Computed values

According to DFT (r2SCAN), CsYZn3Se5 (space group R3m) has a net moment per formula unit of 0.00 μB.
At the r²SCAN+U level, monoclinic W2Fe2O9 (space group C2/c) shows a net moment of 0.00 μB/formula unit.
According to DFT (PBEsol), tetragonal TaNiO4 (space group I41md) has a magnetic moment of 1.00 μB/formula unit.
According to PBE+U, tetragonal CoCu6O4 (space group P42/nmc) has a magnetic moment of 0.00 μB/formula unit.
According to r²SCAN+rVV10, tetragonal FeBeTe2 (space group P-4m2) has a total magnetic moment per formula unit of 0.00 μB.
At the rev-vdW-DF2 level, orthorhombic Ag4Cl (space group Cmcm) shows a magnetic moment per formula unit of 0.00 μB.
According to r²SCAN+rVV10, defect chalcopyrite cadmium gallium telluride has a net magnetic moment per f.u. of 0.00 μ_B.
At the r²SCAN+rVV10 level, orthorhombic Ni2Pb3O5 (space group Cmmm) (remark: another spin order may be lower) shows a total spin moment of 0.74 μB per formula unit.
According to DFT (r2SCAN), hexagonal Zn3PtRhNa (space group P6/mmm) has a magnetic moment per formula unit of 0.00 μB.
According to DFT (PBEsol), orthorhombic Co6MnMo (space group Amm2) (remark: doubtful; another spin order may be lower) has a magnetic moment of 0.82 μB/formula unit.
According to DFT (LDA), tetragonal Pd4Co5 (space group I4/mmm) (remark: another spin order may be lower) has a net magnetic moment of 10.44 μB per formula unit.
At the DFT (r2SCAN) level, cubic NbSnSrNaO6 (space group F-43m) shows a net moment per formula unit of 0.00 μB.